{"formula": "Mg2Cu2SnGe", "sg": "P-4m2", "xc": "DFT-r2SCAN", "bulk modulus K [GPa]": 77}